Crystal, Symmetry, Case, Functional, Remark, Result, experiment
Al4P3As, R3m, -1.5% biaxial strain in the (0001) plane, OFR2, -, strain energy per atom 5.848 meV per atom; ⟨σ∥⟩ (tension positive) -2.903 GPa, -
tetragonal Ta2Si(101) on orthorhombic AgCuS(010), -, -, r2SCAN+rVV10, -, smallest cross-interface atomic separation 2.34 Å; interface dipole potential -1.37 eV, -
Gd6OsO12, R-3, -, r2SCAN shifted to the HSE06 gap, -, static index of refraction (electronic only) 2.23; ε∞ 4.95; optical constant n at 589 nm 2.25; Δn (long-wavelength limit) 0.152; Δn(589 nm) 0.181; direct absorption onset at α = 1 μm⁻¹ 1.42 eV, -
Hf5MoZn4, P4/mmm, -, r2SCAN, -, average interband ε₂ between 800 and 2500 nm 33, -
KCuP2O6, C2/c, -, HSE06, -, calculated band-gap energy 4.6 eV, -
AgZn5Al, C2/c, -, r2SCAN, -, 4d orbital population per Ag atom (occupied states) 9.9; EF-referenced center of mass of the occupied Ag 4d partial DOS -5.54 eV; 3d orbital population per Zn atom (occupied states) 10; EF-referenced center of mass of the occupied Zn 3d partial DOS -8.08 eV; 3p orbital population per Al atom (occupied states) 3.3; EF-referenced center of mass of the occupied Al 3p partial DOS -3.87 eV, -
C13H20N2O5, C2/c, -, HSE06, -, calculated band-gap energy 4.4 eV, -
LiCa2AtO6, R-3, -, r2SCAN, -, Ca quadrupolar coupling magnitude 3.96 MHz; highest zero-field quadrupole resonance frequency of the Ca nuclei 0.849 MHz; zz component of the At electric-field-gradient tensor in its principal axis system 0.061 ×10²¹ V/m²; (Vxx − Vyy)/Vzz at the At site 0.00; zz component of the O electric-field-gradient tensor in its principal axis system 13.2 ×10²¹ V/m²; (Vxx − Vyy)/Vzz at the O site 0.11, -
cubic Lu2Sn2O7(110)/cubic VFeSb(110) heterojunction, -, -, r2SCAN+rVV10 with HSE06 band edges, -, valence band offset (Lu2Sn2O7 relative to VFeSb) -1.74 eV; conduction band offset (Lu2Sn2O7 relative to VFeSb) 1.27 eV, -
Rh5Ir2Pt5, C2/m, -, r2SCAN, -, heat of formation 0.0 eV/atom, -
VMoO2, Pc, "neutral v(Mo), Mo-rich", r2SCAN+U, -, total magnetic moment change ΔM 4 μB, -
Ir3GaAl2, P4/mmm, -, r2SCAN, -, N(EF) 0.22 per eV per atom, -
BaAgTeF, P4/nmm, -, r2SCAN and r2SCAN+rVV10, -, max. polar LO freq. 319 cm⁻¹, -
Ta4Nb3, P6/mmm, -2.4% biaxial strain in the (0001) plane, PBEsol, -, lowest optical-branch frequency at the BZ center (negative for an imaginary mode) 88.29 cm⁻¹, -
CsPbInBr6, P312, -, r2SCAN+rVV10, -, electron density-of-states effective mass 0.98 m₀; effective density of states in the conduction band at 300 K 2.4e+19 cm⁻³; energy separation to the next conduction band 1.30 eV; effective hole mass 19 m₀; hole density-of-states effective mass 15 m₀; effective density of states in the valence band at 300 K 1.5e+21 cm⁻³, -
Rb3Na(CO3)2, P-3m1, -, r2SCAN, -, ΔE_hull 13 meV per atom; atomization energy per atom 4.84 eV/atom; ρ 3.36 g/cm³, -
La2ScIn, P2_1/m, -, r2SCAN, -, mean Bader atomic volume of lanthanum 31.2 Å³; mean Bader atomic volume of scandium 20.4 Å³; mean Bader atomic volume of indium 40.4 Å³, -
Cs4ZnSnBi2Te2, Pccm, -, HSE06, -, heat of formation -0.7 eV/atom, -
LaPdSbO6, P-31c, -, r2SCAN, -, mn* parallel to the (001) plane 2.9 m₀; electron effective mass along c 4.0 m₀, -
FeCoNi, I4mm, -, r2SCAN, -, Fe atomic magnetic moment μ(Fe) 2.94 μB; Co atomic magnetic moment μ(Co) 2.03 μB; Ni atomic magnetic moment μ(Ni) 0.78 μB, -
ZrMoSi, Pnma, -, r2SCAN, -, superconducting energy gap 0.026 meV; London magnetic penetration depth 77 nm; coherence length 2100 nm; phonon-enhanced Sommerfeld coefficient 4.3 mJ/(K² mol of formula units); spin-summed Fermi-level DOS 0.44 per eV per atom; unscreened plasma energy ħω_pl 3.0 eV, -
BaPt(CN)4·4H2O, C2/c, -, r2SCAN+rVV10, -, zz component of the Ba electric-field-gradient tensor in its principal axis system 2.64 ×10²¹ V/m²; (Vxx − Vyy)/Vzz at the Ba site 0.81; Ba quadrupolar coupling magnitude 15.1 MHz; highest zero-field quadrupole resonance frequency of the Ba nuclei 8.33 MHz, -
cubic Ta(110) on a cubic C(110) substrate, -, -, r2SCAN+rVV10 with HSE06 band edges, this method failed a lab check: a barrier's change between two metals on one substrate, Schottky barrier to the conduction band 4.35 eV; Schottky barrier to the valence band 0.96 eV, "Ta on C (diamond): Schottky barrier for holes 0.8 eV ((001) face, hydrogen-terminated surface, I-V)"
SrRu2S5, Pca21, -, r2SCAN, -, ρ 5.12 g/cm³; ΔE vs. competing phases 159 meV per atom; atomization energy per atom 4.63 eV/atom, -
PdTe2O5, C2/c, -, r2SCAN+rVV10, -, 2p orbital population per O atom (occupied states) 4.9; centre of gravity of the occupied O 2p states with respect to the top of the valence band -3.97 eV, -
Cd3O2Cl2, P2_1/c, electron carriers, HSE06 + spin-orbit coupling, -, peak relaxation-time-normalized power factor at 300 K 2.1 ×10¹⁰ W/(m K² s); peak relaxation-time-normalized power factor at 600 K 5.8 ×10¹⁰ W/(m K² s); peak relaxation-time-normalized power factor at 900 K 10 ×10¹⁰ W/(m K² s), -
Bi2O3, Pbcn, electron carriers, HSE06 + spin-orbit coupling, -, peak relaxation-time-normalized power factor at 300 K 3.4 ×10¹⁰ W/(m K² s); peak relaxation-time-normalized power factor at 600 K 9.1 ×10¹⁰ W/(m K² s); peak relaxation-time-normalized power factor at 900 K 16 ×10¹⁰ W/(m K² s), -
InNbB2O6, Pmn21, -, r2SCAN, -, zz component of the In electric-field-gradient tensor in its principal axis system 3.88 ×10²¹ V/m²; (Vxx − Vyy)/Vzz at the In site 0.82; In quadrupolar coupling magnitude 72.3 MHz; highest zero-field quadrupole resonance frequency of the In nuclei 11.4 MHz; zz component of the Nb electric-field-gradient tensor in its principal axis system -3.07 ×10²¹ V/m²; (Vxx − Vyy)/Vzz at the Nb site 0.13, -
Sc2Se3, R-3, -, r2SCAN + spin-orbit coupling, "The undoped crystal's own electrons and holes change the coefficient by 10 μV/K or more up to 10¹⁸ per cm³ at 900 K, and the second set's often at heavier doping and lower temperature too. Those values hang on the gap, and on giving electrons and holes the same relaxation time. r2SCAN usually makes a gap too narrow. HSE06 gives these bands a gap of 1.68 eV", intrinsic Seebeck coefficient along the a axis at 600 K 406 μV K⁻¹; intrinsic Seebeck coefficient along the a axis at 900 K 288 μV K⁻¹; Seebeck coefficient Sc of the undoped material at 600 K 599 μV K⁻¹; Seebeck coefficient Sc of the undoped material at 900 K 415 μV K⁻¹, -
La2InGa4Al3, P-4m2, -, r2SCAN, -, 5d orbital population per La atom (occupied states) 2.1; EF-referenced center of mass of the occupied La 5d partial DOS -2.83 eV; 4f orbital population per La atom (occupied states) 0.2; EF-referenced center of mass of the occupied La 4f partial DOS -1.46 eV; 5s orbital population per In atom (occupied states) 1.0; EF-referenced center of mass of the occupied In 5s partial DOS -6.54 eV, -
Pd4CuInP, P4/mmm, -, r2SCAN, -, ratio of absorption cross-section to particle volume for a small sphere suspended in water at wavelengths of 400 to 700 nm 18 μm²/μm³; ratio of absorption cross-section to particle volume for a small sphere suspended in water at wavelengths of 700 to 1350 nm 5.7 μm²/μm³, -
CsNa2Ca2F7, I4/mmm, -, HSE06, -, calculated band-gap energy 8.8 eV, -